DFT results

Ni-Rh compound Ni2Rh (Immm) by r²SCAN -> energy above hull 6 meV/atom, cohesive energy 4.91 eV/atom, states at Fermi level 0.75 per eV per atom, unenhanced Sommerfeld coefficient 5.28 mJ/(mol K²), density 10.31 g/cm³
V3GeN2 (P63/mmc), same cell size and shape as Ti3GeN2 by PBEsol+DMFT -> electronic heat capacity coefficient γ 27.012 mJ/(mol K²)
Sc-Ti-In compound Sc2TiIn3 (Cmmm) by r²SCAN -> energy above hull 0.0 meV/atom, cohesive energy 3.78 eV/atom, states at Fermi level 0.43 per eV per atom, unenhanced Sommerfeld coefficient 6.12 mJ/(mol K²), density 6.28 g/cm³
magnesium zinc oxide (MgZnO2) (Pna21) by r²SCAN -> vibrational entropy (50 K) 4.0 J/(mol K), vibrational entropy (100 K) 16.8 J/(mol K), vibrational entropy (200 K) 46.4 J/(mol K), vibrational entropy (298 K) 73.2 J/(mol K), vibrational entropy (600 K) 133.2 J/(mol K), vibrational entropy (1000 K) 182.0 J/(mol K)
RhZrTe2 (P21/c) by r²SCAN+rVV10 -> energy above hull 70 meV/atom, cohesive energy 5.00 eV/atom, states at Fermi level 0.69 per eV per atom, unenhanced Sommerfeld coefficient 6.48 mJ/(mol K²), density 7.32 g/cm³, formation energy with spin-orbit coupling -0.794 eV/atom
calcium yttrium scandium telluride (Ca3YSc3Te8) (R-3m) by r²SCAN+rVV10 -> energy above hull 43 meV/atom, cohesive energy 4.54 eV/atom, states at Fermi level 0.38 per eV per atom, unenhanced Sommerfeld coefficient 13.5 mJ/(mol K²), density 5.07 g/cm³, formation energy with spin-orbit coupling -1.623 eV/atom
ZnPt3O6 (Cmmm), element: Zn by r²SCAN, harmonic -> ratio of the lowest phonon gap's upper edge to its lower (1 if there is no gap) by r2SCAN 1.03, zero-point energy by r2SCAN 72.5 meV per atom, vibrational entropy at 298 K by r2SCAN 186 J/(mol K), mean frequency of Zn's vibrations by r2SCAN 138 cm⁻¹, mean force constant of Zn by r2SCAN 82 N/m, root-mean-square displacement of Zn along one axis at 0 K by r2SCAN 0.0457 Å
Pd-Ni-In compound PdNi4In (P-6m2) by PBEsol+DMFT -> electronic heat capacity coefficient γ 60.30 mJ/(mol K²)
La4SiAsTe2 (P2/m) by r²SCAN+rVV10 -> energy above hull 0.0 meV/atom, cohesive energy 5.38 eV/atom, states at Fermi level 0.31 per eV per atom, unenhanced Sommerfeld coefficient 5.76 mJ/(mol K²), density 5.94 g/cm³, formation energy with spin-orbit coupling -1.652 eV/atom
AuPt2 (P-3m1) by r²SCAN -> lowest optical phonon at the zone centre (negative if imaginary) 54.92 cm⁻¹, mean linear thermal expansion coefficient at 300 K 11.15 10⁻⁶/K, thermal expansion coefficient across the c axis at 300 K 8.075 10⁻⁶/K, thermal expansion coefficient along the c axis at 300 K 17.31 10⁻⁶/K, mean Grüneisen parameter at 300 K 2.935, heat capacity at constant pressure at 300 K 77.40 J/(mol K)
Zr-V-Al compound ZrVAl (Imma) by r²SCAN -> energy above hull 37 meV/atom, cohesive energy 5.01 eV/atom, states at Fermi level 0.61 per eV per atom, unenhanced Sommerfeld coefficient 4.32 mJ/(mol K²), density 5.23 g/cm³
La6Sn2AsTe3 (C2/m) by r²SCAN+rVV10 -> energy above hull 13 meV/atom, cohesive energy 5.16 eV/atom, states at Fermi level 0.24 per eV per atom, unenhanced Sommerfeld coefficient 6.8 mJ/(mol K²), density 6.25 g/cm³, formation energy with spin-orbit coupling -1.583 eV/atom